Simulation summary

## Ba3AlSb3 in #64
r2SCAN+SOC results
valence-band spin splitting: 0.00 meV
spin-splitting parameter α of the valence band: 0.00 eV Å
CB spin splitting: 0.00 meV
SOC-induced spin-splitting parameter α (conduction band): 0.00 eV Å

## Sr2Br3Cl in C2/m
r2SCAN+SOC results
valence-band spin splitting: 0.00 meV
spin-splitting parameter α of the valence band: 0.00 eV Å
CB spin splitting: 0.00 meV
SOC-induced spin-splitting parameter α (conduction band): 0.00 eV Å

## Na3AlS3 in P21/c
r2SCAN+SOC results
valence-band spin splitting: 0.00 meV
spin-splitting parameter α of the valence band: 0.00 eV Å
CB spin splitting: 0.00 meV
SOC-induced spin-splitting parameter α (conduction band): 0.00 eV Å

## LiGaCl3 in #62
r2SCAN+SOC results
valence-band spin splitting: 0.00 meV
spin-splitting parameter α of the valence band: 0.00 eV Å
CB spin splitting: 0.00 meV
SOC-induced spin-splitting parameter α (conduction band): 0.00 eV Å

## BiMgO3 in #14
r2SCAN+SOC results
valence-band spin splitting: 0.00 meV
spin-splitting parameter α of the valence band: 0.00 eV Å
CB spin splitting: 0.00 meV
SOC-induced spin-splitting parameter α (conduction band): 0.00 eV Å

## TlAcS2 in #166
r2SCAN+SOC results
valence-band spin splitting: 0.00 meV
spin-splitting parameter α of the valence band: 0.00 eV Å
CB spin splitting: 0.00 meV
SOC-induced spin-splitting parameter α (conduction band): 0.00 eV Å

## Pb(NH3)2F2 in #12
r2SCAN+SOC results
valence-band spin splitting: 0.00 meV
spin-splitting parameter α of the valence band: 0.00 eV Å
CB spin splitting: 0.00 meV
SOC-induced spin-splitting parameter α (conduction band): 0.00 eV Å

## RbTl2InBr6 in #148
r2SCAN+SOC results
valence-band spin splitting: 0.00 meV
spin-splitting parameter α of the valence band: 0.00 eV Å
CB spin splitting: 0.00 meV
SOC-induced spin-splitting parameter α (conduction band): 0.00 eV Å

## Li2ZrF6 in #15
r2SCAN+SOC results
valence-band spin splitting: 0.00 meV
spin-splitting parameter α of the valence band: 0.00 eV Å
CB spin splitting: 0.00 meV
SOC-induced spin-splitting parameter α (conduction band): 0.00 eV Å

## SrAgSCl in #166
r2SCAN+SOC results
valence-band spin splitting: 0.00 meV
spin-splitting parameter α of the valence band: 0.00 eV Å
CB spin splitting: 0.00 meV
SOC-induced spin-splitting parameter α (conduction band): 0.00 eV Å

## Li2RaSiS4 in #121
r2SCAN+SOC results
valence-band spin splitting: 1 meV
CB spin splitting: 0.00 meV